Simulation summary

[r2SCAN+U and HSE06] K₂Ni(H₂P₂O₇)₂·2H₂O in P1̄: wavenumber of the most intense infrared band = 2619 1/cm, maximum IR mode intensity = 8408 km/mol, sum of IR intensities = 35157 km/mol, highest polar longitudinal optical phonon frequency = 3461 1/cm
[r2SCAN] Ag₂VO₂(AsO₄) in P1̄: wavenumber of the most intense infrared band = 709 1/cm, maximum IR mode intensity = 1910 km/mol, sum of IR intensities = 7310 km/mol, highest polar longitudinal optical phonon frequency = 967 1/cm
[r2SCAN] Mg2Nb2O7 in P-1: wavenumber of the most intense infrared band = 658 1/cm, maximum IR mode intensity = 1778 km/mol, sum of IR intensities = 11693 km/mol, highest polar longitudinal optical phonon frequency = 942 1/cm
[r2SCAN] BeP₂ (beryllium diphosphide) in C2/c: wavenumber of the most intense infrared band = 618 1/cm, maximum IR mode intensity = 69.7 km/mol, sum of IR intensities = 267 km/mol, highest polar longitudinal optical phonon frequency = 663 1/cm
[r2SCAN and PBEsol+U] LuCu₂O₄ in C2/c: wavenumber of the most intense infrared band = 594 1/cm, maximum IR mode intensity = 710 km/mol, sum of IR intensities = 3508 km/mol, highest polar longitudinal optical phonon frequency = 664 1/cm
[r2SCAN+U+rVV10 and HSE06] NiGa₂Cl₈ in C2/c: wavenumber of the most intense infrared band = 360 1/cm, maximum IR mode intensity = 233 km/mol, sum of IR intensities = 1347 km/mol, highest polar longitudinal optical phonon frequency = 436 1/cm
[r2SCAN and HSE06] Cs₄IrO₄ in C2/m: wavenumber of the most intense infrared band = 558 1/cm, maximum IR mode intensity = 1581 km/mol, sum of IR intensities = 4428 km/mol, highest polar longitudinal optical phonon frequency = 644 1/cm
[r2SCAN+U+rVV10 and HSE06] TiOCl in Pmmn: wavenumber of the most intense infrared band = 426 1/cm, maximum IR mode intensity = 1690 km/mol, sum of IR intensities = 2515 km/mol, highest polar longitudinal optical phonon frequency = 781 1/cm
[r2SCAN+U and HSE06] CaLa2CrO6 in P-1: wavenumber of the most intense infrared band = 323 1/cm, maximum IR mode intensity = 1175 km/mol, sum of IR intensities = 11260 km/mol, highest polar longitudinal optical phonon frequency = 717 1/cm
[r2SCAN and HSE06] Cu2MgF6 in Pnnm: wavenumber of the most intense infrared band = 382 1/cm, maximum IR mode intensity = 345 km/mol, sum of IR intensities = 2083 km/mol, highest polar longitudinal optical phonon frequency = 629 1/cm
[r2SCAN] inverse spinel zinc orthostannate in P4₁22: wavenumber of the most intense infrared band = 389 1/cm, maximum IR mode intensity = 552 km/mol, sum of IR intensities = 4098 km/mol, highest polar longitudinal optical phonon frequency = 657 1/cm
[r2SCAN] normal spinel magnesium aluminate: wavenumber of the most intense infrared band = 477 1/cm, maximum IR mode intensity = 3705 km/mol, sum of IR intensities = 4882 km/mol, highest polar longitudinal optical phonon frequency = 855 1/cm